Compound	Symmetry	System	Functional	Result
AuAg₂CuIn₁₂	Pmm2	P = 2 GPa	r2SCAN meta-GGA	longest In–neighbour distance in the first coordination sphere 3.332 Å; volume change -3.505 %
NbVO₅	Pmn2₁	-2% uniaxial deformation along [010]	PET-OMat-S (machine-learned potential)	total energy per atom referenced to zero strain 1.586 meV atom⁻¹; σ_uniaxial (tensile > 0) -1.988 GPa